Calculated properties

formula  functional  unit cell volume (hexagonal axes) [Å³]  number of atoms in the cell
CuPt-ordered InGaSb2  PBE  399.7  12